DFT results

## ferroelectric lithium niobate in R3c
r2SCAN+D4 results
polycrystalline shear modulus G: 69.4 GPa
tensile modulus (isotropic): 175 GPa
isotropic Poisson ratio ν: 0.257
single-crystal elastic constant C11: 212 GPa
single-crystal elastic constant C12: 64.3 GPa
single-crystal elastic constant C13: 71.3 GPa
experimental value: shear modulus 66.2 GPa (trigonal, single crystal, 293 K, Hill average of single-crystal constants, adiabatic, resonance), Young's modulus 170 GPa, Poisson's ratio 0.258 (trigonal, single crystal, 293 K, Hill average of single-crystal constants, adiabatic, resonance), C11 203 GPa (trigonal, 298 K), C12 53 GPa (single crystal, constant field), C13 75 GPa (trigonal, single crystal, 293 K, ultrasonic)

## Ba₂TiSnO₆ in Fm3̄m
r²SCAN results
bulk/shear modulus ratio: 1.57
longitudinal sound velocity: 6.86 km s⁻¹
shear wave velocity: 4.03 km s⁻¹
average sound speed v_avg: 4.47 km s⁻¹
ΘD: 560 K
minimum phonon thermal conductivity: 1.5 W m⁻¹ K⁻¹

## CaAuZn in Pnma
r²SCAN results
C44: 30.7 GPa
C55: 18.9 GPa
C66: 16.4 GPa

## argon (Ar) in Pm3̄n
vdW-DF2 results
remark: doubtful: the pseudopotential, basis or grid may have caused an error; without LO-TO splitting
maximum zone-center phonon frequency (no LO-TO splitting): 112 cm⁻¹

## Sc4PdCu2Zn in R-3m
r²SCAN results
calculated electronic band gap: 0.00 eV

## TaVMo₆ in P4/mmm
r²SCAN results
dNN(Mo–Mo): 2.71 Å
shortest V–Mo distance: 2.71 Å
shortest Ta–Mo distance: 2.74 Å

## hafnium germanate (HfGeO₄) in Cmmm
GGA-PBEsol results
me*: 0.34 m_0

## Ga₃AlAs₃Sb in Amm2
GFN1-xTB (tight binding) results
lowest optical phonon frequency at Γ (imaginary shown as negative): 23.42 cm⁻¹

## Cs₂IrI₂Br₄ in I4/mmm
r2SCAN+rVV10 results
DOS(EF): 0.57 per eV per atom

## SrMg4Sn3 in P4/mmm
r²SCAN results
principal EFG component Vzz at the Sr site: 1.75 ×10²¹ V/m²
asymmetry parameter η of the Sr EFG tensor: 0.00
size of the Sr NMR quadrupolar coupling CQ: 12.9 MHz
highest Sr NQR frequency: 2.15 MHz
principal EFG component Vzz at the Mg site: 0.18 ×10²¹ V/m²
asymmetry parameter η of the Mg EFG tensor: 0.04

## Li₂CrVO₄ in C2/m, at 600 kelvin
r2SCAN+U results
lattice contribution to the thermal conductivity: 5.0 W m⁻¹ K⁻¹
lattice thermal conductivity without isotope scattering: 5.0 W m⁻¹ K⁻¹
lattice thermal conductivity at a grain size of 100 nm: 4.4 W m⁻¹ K⁻¹
lattice thermal diffusivity (D_lat): 1.1 mm²/s
ρc_v: 4.33 MJ/(m³ K)
heat-capacity-weighted anharmonic phonon linewidth as a percentage of frequency: 6.1

## Ba₂ScCl₇ in P2₁/c
r2SCAN+rVV10 shifted to the HSE06 gap results
optical absorption edge at 1 μm⁻¹ (direct transitions only): 5.32 eV
calculated absorption edge offset above Eg: 0.19 eV
optical absorption edge at 10 μm⁻¹ (direct transitions only): 5.67 eV
linear absorption coefficient (direct transitions, 589 nm): 0.00 per μm
theoretical maximum power conversion efficiency of a 0.5 μm thick solar cell from direct absorption: 0.0 %

## Y₅Te₅S₂ in C2/m
r2SCAN+rVV10 results
C46: -4.3 GPa

## Li₂CdI₄ in P4̄2m, +2.4% (001) biaxial strain
mTASK results
calculated Eg^dir: 4.381 eV

## tin(II) iodide (SnI₂) in C2/m
r2SCAN+rVV10 results
average volume per atom: 38.4 Å³ per atom

## ZrNbMo in Imma
r²SCAN results
unscreened Drude plasma energy: 4.57 eV
unscreened plasma energy (minimum over polarisation directions): 4.29 eV
first (lowest) plasmon energy: 10.26 eV
Q_LSP (−ε′/ε″) at 633 nm: 0.04
solar absorptivity of the opaque material: 35 %
daylight transmittance of a 10 nm film: 12 %

## Ra₂LaCu₂CoO₇ in Pmmm
r2SCAN+U results
density-of-states mass of conduction electrons: 1.0 m_0
Nc at 300 K: 2.6e+19 per cm³
energy offset of the next same-spin conduction band: 0.01 eV
hole effective mass mp*: 0.75 m_0
DOS effective mass m*_DOS (holes): 3.2 m_0
effective density of states for holes at T = 300 K: 1.4e+20 per cm³

## SrGa₂H₆ in R3m
rVV10 results
lowest optical phonon frequency at Γ (imaginary shown as negative): -457.5 cm⁻¹

## K₃Sr₂US₆ in C2/m
r2SCAN+rVV10 results
C44: 23.1 GPa
C55: 24.2 GPa
C66: 26.7 GPa
C15: -6.3 GPa
C25: 7.6 GPa
C35: 0.4 GPa

## InYO₂ in Pmmm
HSE results
mean density of states in a window of roughly ±0.4 eV centred on EF: 0.057 states/eV per atom

## Ba₄Ir₃O₁₀ (100) in P2₁/c, O-terminated, with Ba and IrO beneath
r²SCAN results
electron work function: 2.50 eV

## NbRhZn in Imm2
r²SCAN results
average atomic basin volume of niobium from Bader analysis: 14.1 Å3
average atomic basin volume of rhodium from Bader analysis: 17.9 Å3
average atomic basin volume of zinc from Bader analysis: 13.0 Å3

## TiV₂O₆ in Cm, at 300 kelvin
r2SCAN+U results
cubic-to-harmonic force ratio in percent at classical thermal displacements: 15
percent of heat-carrying phonon scattering due to four-phonon processes: 6
tunnelling contribution as a percentage of thermal conductivity: 5

## Cu₂NiBS₄ in I4̄
r²SCAN results
principal EFG component Vzz at the Ni site: -0.48 ×10²¹ V/m²
asymmetry parameter η of the Ni EFG tensor: 0.00
size of the Ni NMR quadrupolar coupling CQ: 1.88 MHz
highest Ni NQR frequency: 0.940 MHz
principal EFG component Vzz at the B site: -0.03 ×10²¹ V/m²
principal EFG component Vzz at the S site: 7.15 ×10²¹ V/m²

## C₁₂H₂₃Al₂NO in P1̄
r2SCAN+rVV10 results
number of electrons in occupied 2p states per N atom: 4.2
centroid of the occupied N 2p PDOS (E_VBM = 0): -4.87 eV
number of electrons in occupied 1s states per H atom: 0.8
centroid of the occupied H 1s PDOS (E_VBM = 0): -5.70 eV
number of electrons in occupied 3p states per Al atom: 1.1
centroid of the occupied Al 3p PDOS (E_VBM = 0): -3.63 eV

## MnFe₂Ni in I4/mmm
r²SCAN results
number of electrons in occupied 3d states per Mn atom: 5.6
centre of gravity of the occupied Mn 3d states with respect to the Fermi energy: -3.51 eV
number of electrons in occupied 3d states per Fe atom: 6.7
centre of gravity of the occupied Fe 3d states with respect to the Fermi energy: -3.05 eV
number of electrons in occupied 3d states per Ni atom: 8.8
centre of gravity of the occupied Ni 3d states with respect to the Fermi energy: -2.39 eV

## double perovskite Ba₂ScSbO₆
r²SCAN results
vibrational free energy F_vib at T = 50 K: 58 meV atom⁻¹
vibrational free energy F_vib at T = 100 K: 56 meV atom⁻¹
vibrational free energy F_vib at T = 200 K: 45 meV atom⁻¹
vibrational free energy F_vib at T = 298 K: 26 meV atom⁻¹
vibrational free energy F_vib at T = 600 K: -69 meV atom⁻¹
vibrational free energy F_vib at T = 1000 K: -252 meV atom⁻¹

## Ca₃Ni₇Pd₂ in R3̄m
r²SCAN results
magnetization: 0.18 T
P(EF): -51 %

## YO glass (atomic ratio Y:O = 40:60), Pd atom occupying an Y site (Pd_Y), mean of the individual site values
HSE results
remark: this method failed its lab check; a learned potential made the glass
defect U_eff, charge state 0: 0.13 eV
defect U_eff, charge state -1: 1.62 eV
defect U_eff, charge state -2: 0.06 eV

## CuZn₂InSe₄ in I4̄2m, neutral missing Se atom (V_Se), Se-rich regime
r2SCAN+rVV10 results
E_form: 2.98 eV

## SrBiO3 in P21/c, (10-1) surface, ending in O over O and O, from the bulk band edges
r²SCAN results
surface electron affinity (EA): 3.76 eV

## SrSi₂O₅ (001) in Cmce, Sr-terminated, with 2 O beneath, from the bulk band edges
r²SCAN results
valence band maximum below the vacuum level: 5.05 eV